We ran r²SCAN on Ga4Pd2Ca3 [C2/m] and found that its resistivity–mean free path product along the worst axis is 29.0 ×10⁻¹⁶ Ω m².

We ran r²SCAN on AuFeLa2N [P4/mmm] and found that its resistivity–mean free path product along the worst axis is 22.5 ×10⁻¹⁶ Ω m².

When In7Pd4Y3 [C2/m] is calculated with r²SCAN, the resistivity–mean free path product along the worst axis is 38.2 ×10⁻¹⁶ Ω m².

We ran r²SCAN on RuMgCa2O6 [P21/c] and found that its resistivity–mean free path product along the worst axis is 70.5 ×10⁻¹⁶ Ω m² and its spin polarization P of the electric current is 100 %.

We ran r²SCAN on Zn6Pt3Sr2 [P-62m] and found that its resistivity–mean free path product along the worst axis is 16.3 ×10⁻¹⁶ Ω m².

When Ti2Zr2Sc [P4/mbm] is calculated with r²SCAN, the resistivity–mean free path product along the worst axis is 22.5 ×10⁻¹⁶ Ω m².

When ZnAu2Nb [P4/mmm] is calculated with r²SCAN, the resistivity–mean free path product along the worst axis is 12.1 ×10⁻¹⁶ Ω m².

When Al2Cu2PtNiTi2 [P-4m2] is calculated with r²SCAN, the resistivity–mean free path product along the worst axis is 22.6 ×10⁻¹⁶ Ω m².

We ran r²SCAN on CoLaSiN [P4/nmm] and found that its resistivity–mean free path product along the worst axis is 19.9 ×10⁻¹⁶ Ω m².

When monoclinic Pt2LaGe2 [P21/c] is calculated with r²SCAN, the resistivity–mean free path product along the worst axis is 82.8 ×10⁻¹⁶ Ω m².

We ran r²SCAN on InAu2MgBa [I-4m2] and found that its resistivity–mean free path product along the worst axis is 21.8 ×10⁻¹⁶ Ω m².

We ran r²SCAN on Zn9Pt4Y11 [Cmmm] and found that its resistivity–mean free path product along the worst axis is 36.4 ×10⁻¹⁶ Ω m².